DFT results

KGeAsTe3 (P21/m) by r2SCAN+rVV10 -> electrons per atom (filled shells, Te 5p) 4.3, band centre from the valence band top (filled shells, Te 5p) -2.45 eV
Au3In2Sn (P21/m, #11) by r2SCAN -> mean Bader basin volume (Au) 25.3 Å³, mean Bader basin volume (In) 19.5 Å³, mean Bader basin volume (Sn) 21.3 Å³
HfO8Te3 (Ia-3, #206), Hf 4f core-level photoemission, reference: hafnium, in space group 194 by r2SCAN -> binding energy from the valence band top 14.22 eV, binding energy shift 0.02 eV, initial state part of the shift -1.96 eV, screening part of the shift 1.97 eV
B2CrMn5V2 (P4/mbm, #127) by r2SCAN+SOC -> magnetic anisotropy constant 1.43 MJ/m³, magnetic anisotropy energy 0.12 meV per magnetic atom, magnetic anisotropy field 6.2 T, magnetic hardness parameter 2.33, bound on the energy product 66 kJ/m³, spin magnetisation 0.58 T